DFT results

Ti3GeO8 (C222, #21)
functional: DFT (r2SCAN)
unit cell volume: 268.3 Å³
number of formula units Z: 2
volume per atom: 11.18 Å³

CsRb3P2Br10 (Pmm2, #25)
functional: MACE-MPA-0 (machine-learned potential)
unit cell volume: 635.7 Å³
number of formula units Z: 1
volume per atom: 39.73 Å³

Ba2Ca2Sn3O10 (Cmce, #64)
functional: r2SCAN+rVV10
unit cell volume (68 atoms): 939.1 Å³

V2GeO4F2 (Pnma, #62)
functional: DFT (r2SCAN)
unit cell volume (Z = 4): 406.2 Å³
volume per atom: 11.28 Å³

NS2 (Im-3, #204)
functional: MACE-MPA-0+D3(BJ) (machine-learned potential)
unit cell volume (36 atoms): 823.9 Å³

Li2PbO3 (lithium metaplumbate) (C2/c, #15)
functional: hybrid DFT (HSE06)
unit cell volume (Z = 4): 255.0 Å³

CaLiGe (P6_3/mmc, #194)
functional: BEEF-vdW
unit cell volume (6 atoms): 132.6 Å³

C8H6CrO4 (P-1, #2)
functional: r2SCAN+rVV10
unit cell volume: 414.4 Å³
number of atoms in the cell: 38
volume per atom: 10.91 Å³

InGaTe3 (Cmc2_1, #36)
functional: rVV10
unit cell volume (Z = 4): 669.5 Å³

NaBiTi2O6 (NBT) (P4/mmm, #123)
functional: DFT-PBE
unit cell volume (10 atoms): 118.6 Å³

SrHgGeSe4 (Ama2, #40)
functional: PET-OMat-S (machine-learned potential)
unit cell volume (28 atoms): 823.0 Å³

Pt2Bi3Sb (R-3)
functional: PET-OMat-S (machine-learned potential)
unit cell volume (hexagonal axes): 927.3 Å³
number of atoms in the cell: 36
volume per atom: 25.76 Å³

Ga3AlP3N (Pmm2, #25)
functional: DFT-PBEsol
unit cell volume: 139.0 Å³
number of formula units Z: 1

Mg4Ge2SnSiN8 (P1, #1)
functional: DFT-PBE
unit cell volume (16 atoms): 196.2 Å³

In3Ga2P2As3 (R3m, #160)
functional: DFT (r2SCAN)
unit cell volume (hexagonal axes): 753.1 Å³
number of formula units Z: 3

CdI2-type platinum(IV) selenide
functional: rev-vdW-DF2
unit cell volume (3 atoms): 63.30 Å³